Simulation summary

[r2SCAN+rVV10] RaIn2Te4 (I422, tetragonal): electron eff. mass (ab plane) = 0.28 m_e, electron mass parallel to the c-axis = 0.25 m_e
[r2SCAN] LiLa4AuO8 (Cmmm, orthorhombic): effective mass of electrons along the crystallographic a axis = 0.84 m_e, electron mass parallel to the c-axis = 0.84 m_e
[r2SCAN] NaCa2GaF8 (Cmmm, orthorhombic): conduction-band effective mass along b = 0.57 m_e, electron mass parallel to the c-axis = 0.61 m_e, effective mass of electrons along the crystallographic a axis = 0.64 m_e
[r2SCAN] Pb2TmSbO6 (C2/m): effective mass of electrons at an angle of 2° to the normal of the (100) plane = 0.24 m_e, conduction-band effective mass along b = 0.42 m_e, electron effective mass m_e* at 2° from c = 0.61 m_e
[r2SCAN+U+rVV10] LiFe3Cl8 (C2/m, monoclinic): effective mass of electrons along the crystallographic a axis = 7.9 m_e, conduction-band effective mass along b = 17 m_e
[r2SCAN+rVV10] C15H12N4OS (P-1, triclinic): electron effective mass m_e* at 17° from c = 1.9 m_e, electron effective mass at 22° from the a axis = 8.8 m_e, electron effective mass m* along a direction tilted 21° from the reciprocal axis b* = 11 m_e
[r2SCAN] K3HF2 (Immm, orthorhombic): effective mass of electrons along the crystallographic a axis = 0.70 m_e, conduction-band effective mass along b = 1.2 m_e, electron mass parallel to the c-axis = 1.8 m_e
[r2SCAN+rVV10] C12H22F3OP (Cc, monoclinic): electron m* at 4° relative to [101] = 12 m_e, conduction-band effective mass along b = 20 m_e
[r2SCAN+rVV10] KNdTe4 (P4/nbm, tetragonal): electron eff. mass (ab plane) = 0.36 m_e, electron mass parallel to the c-axis = 6.6 m_e
[r2SCAN+U] La4MgMo2O12 (P-1, triclinic): electron m* at 15° relative to [11−1] = 2.7 m_e, electron m* at 15° relative to [111] = 3.8 m_e, electron m* at 9° relative to [1−10] = 14 m_e
[r2SCAN] Na2CrZr2Se6 (C2/m, monoclinic): conduction-band effective mass along b = 0.66 m_e, m_e* (⊥ bc) = 1.1 m_e, electron mass parallel to the c-axis = 3.5 m_e
[r2SCAN] Tb5O4(SeO3)2Cl3 (C2/m): conduction-band effective mass along b = 0.92 m_e, electron effective mass m_e* at 2° from c = 1.7 m_e, effective mass of electrons at an angle of 2° to the normal of the (100) plane = 20 m_e